Computed values

| Compound | Space group | Method | Result |
|---|---|---|---|
| Li2GePo3 | Cmc21 | r2SCAN with spin-orbit coupling | r²SCAN spin-splitting energy ΔE at the VBM 48 meV; r2SCAN Rashba coefficient αR at the valence band maximum 0.99 eV Å; single-axis spin fraction at the valence band edge in r²SCAN 94 %; r²SCAN-calculated overall uniaxial share of spin polarisation at the valence band edge 87 %; r2SCAN spin splitting at the conduction band minimum 16 meV |
| tetragonal Zn2SeBr2 | #115 | r2SCAN with spin-orbit coupling | r²SCAN spin-splitting energy ΔE at the VBM 1 meV; r2SCAN Rashba coefficient αR at the valence band maximum 0.11 eV Å; r2SCAN spin splitting at the conduction band minimum 0.000 meV; r2SCAN Rashba coefficient αR at the CBM 0.05 eV Å; valley splitting at the valence band maximum (r2SCAN) 0.000 meV |
| Tl3NbS4 | I-43m | r2SCAN with spin-orbit coupling | r²SCAN spin-splitting energy ΔE at the VBM 2 meV; r2SCAN Rashba coefficient αR at the valence band maximum 0.13 eV Å; single-axis spin fraction at the valence band edge in r²SCAN 100 %; r²SCAN-calculated overall uniaxial share of spin polarisation at the valence band edge 33 % |
| rhombohedral Cu3NbTeSe3 | #160 | r2SCAN with spin-orbit coupling | r²SCAN spin-splitting energy ΔE at the VBM 1 meV; r2SCAN Rashba coefficient αR at the valence band maximum 0.09 eV Å; r2SCAN spin splitting at the conduction band minimum 1 meV; r2SCAN Rashba coefficient αR at the CBM 0.08 eV Å |
| rhombohedral rubidium tribromide | #166 | r2SCAN with spin-orbit coupling | r²SCAN spin-splitting energy ΔE at the VBM 0.000 meV; r2SCAN Rashba coefficient αR at the valence band maximum 0.00 eV Å; r2SCAN spin splitting at the conduction band minimum 0.000 meV; r2SCAN Rashba coefficient αR at the CBM 0.00 eV Å; valley splitting at the valence band maximum (r2SCAN) 0.000 meV |
| orthorhombic Lu2H2TeSe | #26 | r2SCAN with spin-orbit coupling | r²SCAN spin-splitting energy ΔE at the VBM 0.000 meV; r2SCAN Rashba coefficient αR at the valence band maximum 0.02 eV Å; r2SCAN spin splitting at the conduction band minimum 2 meV; valley splitting at the valence band maximum (r2SCAN) 0.000 meV |
| CaLu2O4 | Fd-3m | r2SCAN with spin-orbit coupling | r²SCAN spin-splitting energy ΔE at the VBM 0.000 meV; r2SCAN Rashba coefficient αR at the valence band maximum 0.00 eV Å; r2SCAN spin splitting at the conduction band minimum 0.000 meV; r2SCAN Rashba coefficient αR at the CBM 0.00 eV Å; valley splitting at the valence band maximum (r2SCAN) 0.000 meV |
| HgZnSe2 | P-4m2 | r2SCAN with spin-orbit coupling | r²SCAN spin-splitting energy ΔE at the VBM 0.000 meV; r2SCAN Rashba coefficient αR at the valence band maximum 0.02 eV Å; r2SCAN spin splitting at the conduction band minimum 0.000 meV; r2SCAN Rashba coefficient αR at the CBM 0.14 eV Å; r²SCAN single-axis weight of the spin polarisation at the bottom of the conduction band 50 % |
| orthorhombic Rb-In-Sn compound Rb3InSn4 | #63 | r2SCAN with spin-orbit coupling | r²SCAN spin-splitting energy ΔE at the VBM 0.000 meV; r2SCAN Rashba coefficient αR at the valence band maximum 0.00 eV Å; r2SCAN spin splitting at the conduction band minimum 0.000 meV; r2SCAN Rashba coefficient αR at the CBM 0.00 eV Å; valley splitting at the valence band maximum (r2SCAN) 0.000 meV |
| tetragonal PaCI | #129 | r2SCAN with spin-orbit coupling | r²SCAN spin-splitting energy ΔE at the VBM 0.000 meV; r2SCAN Rashba coefficient αR at the valence band maximum 0.00 eV Å; r2SCAN spin splitting at the conduction band minimum 0.000 meV; r2SCAN Rashba coefficient αR at the CBM 0.00 eV Å; valley splitting at the valence band maximum (r2SCAN) 0.000 meV |
| Na2TaNbO6 | R3 | r2SCAN with spin-orbit coupling | r²SCAN spin-splitting energy ΔE at the VBM 14 meV; r2SCAN spin splitting at the conduction band minimum 6 meV; valley splitting at the valence band maximum (r2SCAN) 0.000 meV |
| trigonal SrMg5SbAs3 | #156 | r2SCAN with spin-orbit coupling | r²SCAN spin-splitting energy ΔE at the VBM 0.000 meV; r2SCAN Rashba coefficient αR at the valence band maximum 0.00 eV Å; r2SCAN spin splitting at the conduction band minimum 0.000 meV; r2SCAN Rashba coefficient αR at the CBM 0.02 eV Å; valley splitting at the valence band maximum (r2SCAN) 0.000 meV |
| LiIn2PS2 | P-4m2 | r2SCAN with spin-orbit coupling | r²SCAN spin-splitting energy ΔE at the VBM 1 meV; r2SCAN Rashba coefficient αR at the valence band maximum 0.10 eV Å; r2SCAN spin splitting at the conduction band minimum 0.000 meV; r2SCAN Rashba coefficient αR at the CBM 0.02 eV Å; valley splitting at the valence band maximum (r2SCAN) 0.000 meV |
| hexagonal potassium niobium oxide (KNbO2) | #194 | r2SCAN with spin-orbit coupling | r²SCAN spin-splitting energy ΔE at the VBM 0.000 meV; r2SCAN Rashba coefficient αR at the valence band maximum 0.00 eV Å; r2SCAN spin splitting at the conduction band minimum 0.000 meV; r2SCAN Rashba coefficient αR at the CBM 0.00 eV Å; valley splitting at the valence band maximum (r2SCAN) 0.000 meV |
| tetragonal thallium mercury iodide (Tl2HgI4) | #121 | r2SCAN with spin-orbit coupling | r²SCAN spin-splitting energy ΔE at the VBM 5 meV; r2SCAN Rashba coefficient αR at the valence band maximum 0.22 eV Å; single-axis spin fraction at the valence band edge in r²SCAN 50 %; r²SCAN-calculated overall uniaxial share of spin polarisation at the valence band edge 50 %; r2SCAN spin splitting at the conduction band minimum 7 meV |
| orthorhombic lanthanum bismuth sulfide (LaBi3S6) | #31 | r2SCAN with spin-orbit coupling | r²SCAN spin-splitting energy ΔE at the VBM 2 meV; r2SCAN spin splitting at the conduction band minimum 16 meV; valley splitting at the valence band maximum (r2SCAN) 0.000 meV |